Within r²SCAN, Y5Rh2Cu in I4/mcm is found to have an E_hull of 46 meV per atom, a cohesive energy of 4.94 eV atom⁻¹, a density of states at the Fermi energy of 0.64 per eV per atom, a bare electronic specific heat coefficient γ of 12.00 mJ/(mol K²) and a theoretical density of 6.14 g cm⁻³.

Within r²SCAN, orthorhombic Ni4Ca3Si4 in Immm, no. 71 is found to have an E_hull of 40 meV per atom, a cohesive energy of 4.54 eV atom⁻¹, a density of states at the Fermi energy of 0.46 per eV per atom, a bare electronic specific heat coefficient γ of 11.9 mJ/(mol K²) and a theoretical density of 4.12 g cm⁻³.

Within r²SCAN, SrTiVO5 in C2/c is found to have an E_hull of 53 meV per atom, a cohesive energy of 6.28 eV atom⁻¹, a density of states at the Fermi energy of 0.13 per eV per atom, a bare electronic specific heat coefficient γ of 2.40 mJ/(mol K²) and a theoretical density of 4.27 g cm⁻³.

Ba2Au5Ga2 in P4/mmm was studied in r²SCAN, where its E_hull equals 108 meV per atom, its cohesive energy equals 3.54 eV atom⁻¹, its density of states at the Fermi energy equals 0.33 per eV per atom, its bare electronic specific heat coefficient γ equals 6.93 mJ/(mol K²), its theoretical density equals 10.54 g cm⁻³ and its ΔH_f (incl. SOC) equals -0.540 eV atom⁻¹.

Within r²SCAN, BaPt2Si4 in I4/mmm is found to have an E_hull of 101 meV per atom, a cohesive energy of 5.22 eV atom⁻¹, a density of states at the Fermi energy of 0.47 per eV per atom, a bare electronic specific heat coefficient γ of 7.77 mJ/(mol K²), a theoretical density of 7.11 g cm⁻³ and a ΔH_f (incl. SOC) of -0.627 eV atom⁻¹.

orthorhombic Ti3B4 in Immm, no. 71 was studied in r²SCAN, where its E_hull equals 0.0 meV per atom, its cohesive energy equals 6.54 eV atom⁻¹, its density of states at the Fermi energy equals 0.30 per eV per atom, its bare electronic specific heat coefficient γ equals 4.90 mJ/(mol K²) and its theoretical density equals 4.58 g cm⁻³. In the lab, Ti3B4 (Immm) shows a density of 4.56 g/cm³ (orthorhombic, theoretical density).

orthorhombic In3Cu2NiZr2Hf in Amm2, no. 38 was studied in r²SCAN, where its E_hull equals 34 meV per atom, its cohesive energy equals 4.51 eV atom⁻¹, its density of states at the Fermi energy equals 0.41 per eV per atom, its bare electronic specific heat coefficient γ equals 8.73 mJ/(mol K²), its theoretical density equals 9.11 g cm⁻³ and its ΔH_f (incl. SOC) equals -0.359 eV atom⁻¹.

Within r²SCAN, trigonal Lu2CH2 in P-3m1, no. 164 is found to have an E_hull of 0.0 meV per atom, a cohesive energy of 4.91 eV atom⁻¹, a density of states at the Fermi energy of 0.08 per eV per atom, a bare electronic specific heat coefficient γ of 0.95 mJ/(mol K²) and a theoretical density of 9.69 g cm⁻³.

Within r²SCAN, tetragonal Al3Rh2 in I4/mmm, no. 139 is found to have an E_hull of 63 meV per atom, a cohesive energy of 5.26 eV atom⁻¹, a density of states at the Fermi energy of 0.61 per eV per atom, a bare electronic specific heat coefficient γ of 7.25 mJ/(mol K²) and a theoretical density of 6.95 g cm⁻³.

Within r²SCAN, monoclinic Fe12Dy2P7 in Pm, no. 6 is found to have an E_hull of 29 meV per atom, a density of states at the Fermi energy of 0.48 per eV per atom, a bare electronic specific heat coefficient γ of 23.9 mJ/(mol K²), a theoretical density of 7.46 g cm⁻³ and a μ_net without 4f moments of 0.28 μB per formula unit.

Within r²SCAN, La2Rh2Sb in P4/mbm is found to have an E_hull of 128 meV per atom, a cohesive energy of 5.18 eV atom⁻¹, a density of states at the Fermi energy of 0.65 per eV per atom, a bare electronic specific heat coefficient γ of 7.60 mJ/(mol K²), a theoretical density of 8.65 g cm⁻³ and a ΔH_f (incl. SOC) of -0.922 eV atom⁻¹.

rhombohedral Pd3Ir2 in R-3m, no. 166 was studied in r²SCAN, where its E_hull equals 31 meV per atom, its cohesive energy equals 5.28 eV atom⁻¹, its density of states at the Fermi energy equals 1.26 per eV per atom, its bare electronic specific heat coefficient γ equals 14.85 mJ/(mol K²), its theoretical density equals 16.03 g cm⁻³ and its ΔH_f (incl. SOC) equals 0.025 eV atom⁻¹.